Calculated properties

When Ho2Co2Al (space group Immm) is calculated with r2SCAN meta-GGA, the unit-cell volume is 182.6 Å³, the number of formula units Z is 2 and the volume per atom is 18.26 Å³.
When AlInSc$_{2}$N$_{4}$ (space group P4mm) is calculated with r2SCAN meta-GGA, the cell volume is 88.95 Å³ and the number of formula units Z is 1.
When Cs2In2TeS3 (space group C2/c) is calculated with r²SCAN+rVV10, the unit cell volume is 2222 Å³ and the number of formula units Z is 8.
We ran DFT (PBE) on TaSbS$_{5}$ (space group I4mm) and found that its volume of the unit cell is 496.3 Å³ and its number of atoms in the cell is 14.
We ran r2SCAN meta-GGA on SnInAg$_{9}$Au (space group P4mm) and found that its unit cell volume (12 atoms) is 218.4 Å³.
When Pb2SnTiO6 (space group Pmm2) is calculated with DFT (PBEsol), the unit cell volume is 131.5 Å³ and the number of formula units Z is 1.
We ran PET-MAD-S 1.6 (machine-learned potential) on NaCl-type BiSc and found that its conventional cell volume is 218.3 Å³ and its number of atoms in the cell is 8.
We ran SevenNet-l3i5 (machine-learned potential) on MnSe (space group Fm$\bar{3}$m) (remark: not the ground state) and found that its unit cell volume is 158.5 Å³ and its number of formula units Z is 4.
When CoPt$_{3}$Fe$_{2}$ (space group C2/m) is calculated with DFT (PBEsol), the cell volume V (12 atoms) is 159.7 Å³.
When TiScN$_{2}$ (space group P$\bar{3}$m1) is calculated with DFT (PBEsol), the unit cell volume (Z = 3) is 121.5 Å³ and the volume per atom is 10.12 Å³.
We ran r2SCAN meta-GGA on MgZn4O5 (space group P3m1) and found that its cell volume is 236.2 Å³ and its number of atoms in the cell is 20.
We ran PET-OMAD-S (machine-learned potential) on TaTiSi4 (space group Amm2) and found that its cell volume V is 170.7 Å³ and its number of atoms in the cell is 12.
We ran DFT (PBE) on Lu$_{4}$C$_{3}$N$_{6}$Cl$_{6}$ (space group C2) and found that its unit-cell volume (38 atoms) is 868.7 Å³.
We ran GFN1-xTB (tight binding) on rock-salt AlAs and found that its cell volume (8 atoms) is 132.5 Å³.
When Sn$_{2}$GaCa$_{2}$ (space group P4/mbm) is calculated with r2SCAN meta-GGA, the volume of the unit cell is 272.0 Å³, the number of atoms in the cell is 10 and the volume per atom is 27.20 Å³.
We ran r2SCAN meta-GGA on Mg$_{2}$SeTe (space group R3m) and found that its volume of the unit cell (hexagonal axes) is 357.5 Å³, its number of formula units Z is 3 and its volume per atom is 29.79 Å³.
When 1T-TiS$_{2}$ (space group P$\bar{3}$m1) is calculated with DFT-LDA, the conventional cell volume is 51.75 Å³ and the number of atoms in the cell is 3.
When rock-salt NaBr (space group Fm$\bar{3}$m) is calculated with SOGGA, the cell volume V is 205.4 Å³ and the number of formula units Z is 4.
When MoTa$_{4}$Ba$_{3}$O$_{15}$ (space group P4/mbm) is calculated with r²SCAN+U, the unit cell volume (Z = 2) is 635.7 Å³.
We ran DFT (PBEsol) on RaSe$_{2}$ (space group C2/c) and found that its conventional cell volume is 412.0 Å³ and its number of formula units Z is 4.
We ran r2SCAN meta-GGA on Nb$_{4}$Gd$_{3}$O$_{3}$ (space group C2/m) and found that its cell volume V is 2178 Å³ and its number of atoms in the cell is 120.
We ran DFT (PBEsol) on LiAs (space group P4/mmm) and found that its cell volume (2 atoms) is 31.48 Å³.
When C$_{5}$H$_{5}$FAtN (space group P2$_{1}$/m) is calculated with r²SCAN+D3(BJ), the unit cell volume is 367.1 Å³, the number of formula units Z is 2 and the volume per atom is 14.12 Å³.
We ran DFT (PBEsol) on ThCa$_{2}$S$_{4}$ (space group Cmmm) and found that its unit cell volume (Z = 2) is 371.9 Å³.
We ran MACE-MPA-0 (machine-learned potential) on ZnPb$_{4}$S$_{4}$Te (space group I4/m) and found that its volume of the conventional unit cell is 539.8 Å³ and its number of formula units Z is 2.
We ran CHGNet 0.3.0 (machine-learned potential) on SnAuLu (space group F$\bar{4}$3m) and found that its cell volume V (Z = 4) is 294.3 Å³.
When Fe$_{2}$Na$_{3}$S$_{4}$ (space group C2/c) is calculated with r2SCAN meta-GGA, the volume of the unit cell (Z = 4) is 742.7 Å³.
When CrMgO$_{4}$ (space group Cmcm) is calculated with DFT (PBEsol), the volume of the unit cell is 290.1 Å³ and the number of formula units Z is 4.
We ran HSE06 hybrid DFT on SnO$_{5}$S (space group C2/c) and found that its unit-cell volume (Z = 4) is 373.0 Å³.
When B2 ZnMn is calculated with SevenNet-0 (machine-learned potential) (remark: not the ground state), the unit cell volume is 27.27 Å³ and the number of formula units Z is 1.
We ran r²SCAN+rVV10 on RbMgAs (space group P4/nmm) and found that its cell volume (Z = 2) is 168.8 Å³.
We ran r2SCAN meta-GGA on Mo3RuBe8 (space group P3m1) and found that its unit cell volume (Z = 1) is 121.0 Å³.